LiRuCl2F4 [P-421m] by r2SCAN+rVV10 shifted to the HSE06 gap → theoretical onset above band gap 0.04 eV, onset of direct absorption at 10 per μm 2.33 eV, direct absorption at 589 nm 0.00 per μm, efficiency of an ideal solar cell 0.5 μm thick by direct absorption 18.0 %
CaAgF5 [P-1] by r2SCAN shifted to the HSE06 gap → theoretical onset above band gap 0.02 eV, onset of direct absorption at 10 per μm 2.23 eV, direct absorption at 589 nm 0.00 per μm, efficiency of an ideal solar cell 0.5 μm thick by direct absorption 17.3 %
CaAuP [Pnma] by r2SCAN shifted to the HSE06 gap → theoretical onset above band gap 0.02 eV, onset of direct absorption at 10 per μm 1.96 eV, direct absorption at 589 nm 19 per μm, efficiency of an ideal solar cell 0.5 μm thick by direct absorption 32.1 %
La2OSe2 [Pnma] by r2SCAN+rVV10 shifted to the HSE06 gap → theoretical onset above band gap 0.48 eV, onset of direct absorption at 10 per μm 3.42 eV, direct absorption at 589 nm 0.00 per μm, efficiency of an ideal solar cell 0.5 μm thick by direct absorption 4.5 %
Ba5Co4MnO14 [P21] by r2SCAN+U shifted to the HSE06 gap → theoretical onset above band gap 0.09 eV, onset of direct absorption at 10 per μm 2.75 eV, direct absorption at 589 nm 5.9 per μm, efficiency of an ideal solar cell 0.5 μm thick by direct absorption 23.0 %
thallium gallium diselenide (TlGaSe2) [I4/mcm] by r2SCAN+rVV10 shifted to the HSE06 gap → theoretical onset above band gap 1.08 eV, onset of direct absorption at 10 per μm 2.62 eV, direct absorption at 589 nm 1.4 per μm, efficiency of an ideal solar cell 0.5 μm thick by direct absorption 9.6 %
Y2GeI2 [R-3m] by r2SCAN+rVV10 shifted to the HSE06 gap → theoretical onset above band gap 0.45 eV, onset of direct absorption at 10 per μm 1.05 eV, direct absorption at 589 nm 32 per μm, efficiency of an ideal solar cell 0.5 μm thick by direct absorption 12.8 %
C13H10Cl2N2PtS [P-1] by r2SCAN+rVV10 shifted to the HSE06 gap → theoretical onset above band gap 0.03 eV, onset of direct absorption at 10 per μm 2.55 eV, direct absorption at 589 nm 0.00 per μm, efficiency of an ideal solar cell 0.5 μm thick by direct absorption 15.7 %